ScPt5Si [P4/mmm] by PBEsol (remark: without LO-TO splitting) → highest-frequency Γ mode without LO–TO splitting 379 cm⁻¹
MgSn5S6 [C2/m, no. 12] by LDA (remark: doubtful: it includes the strain energy of another functional's geometry) → formation enthalpy -0.65 eV atom⁻¹
Y6Pt13Ga4 [Im-3m, no. 229] by r²SCAN → Y root mean square displacement (1D RMSD) at 0 K 0.039 Å, Pt root mean square displacement (1D RMSD) at 0 K 0.031 Å, Ga root mean square displacement (1D RMSD) at 0 K 0.042 Å
Sr2CaGa2 [P4/mbm] by r²SCAN → resistivity–mean free path product along the worst axis 27.7 ×10⁻¹⁶ Ω m², transport spin polarization -4 %
Ca2Mn2O2SSe [P1, no. 1], neutral Mn-site vacancy (9-fold site), 32-atom cell by PBEsol (remark: doubtful: it relaxed to a cell whose proportions differ from the given one's by over 8%) → total spin magnetic moment of the cell 3 μ_B, highest spin moment of any atom 3.535 μ_B
Ca3PtGa3 [C2/m] by r²SCAN → average atomic basin volume of calcium from Bader analysis 15.3 Å³, average atomic basin volume of platinum from Bader analysis 30.6 Å³, average atomic basin volume of gallium from Bader analysis 29.8 Å³
Rb2VCl5F [I4mm] by r²SCAN+U+rVV10 shifted to the HSE06 gap → computed absorption onset energy minus bandgap 0.26 eV, direct absorption onset at α = 10 μm⁻¹ 3.33 eV, linear absorption coefficient (direct transitions, 589 nm) 0.00 per μm, limiting efficiency of a 0.5-micrometre-thick solar cell based on the direct absorption spectrum 4.4 %
K4H3F [Pm-3m, no. 221] by HSE06 → computed minimum vertical gap between the valence and conduction bands 4.54 eV, computed band gap including spin-orbit coupling 4.54 eV
GdC2 [C2/c, no. 15] by PBEsol → B0 100 GPa
KBaNpO4 [I4mm] by HSE06 → computed bandgap 2.60 eV
AuCu4InSn2 [Pmm2, no. 25] by LDA → electronic DOS in a window of about ±0.4 eV centered on the Fermi energy 0.396 states/eV per atom
C6H4N4O3Zn [P2_1/c, no. 14], H-site vacancy, site 4e at 0.47 0.63 0.23 by r²SCAN+rVV10 with HSE06 band edges (remark: further charges may be stable) → zero-phonon line energy E_ZPL for capture of a hole by the defect with charge 0 2.35 eV, relaxation energy for hole capture in charge state 0 1.68 eV, mean phonon energy ħω for hole capture at q = 0 58 meV, classical barrier for nonradiative hole capture in charge state 0 0.07 eV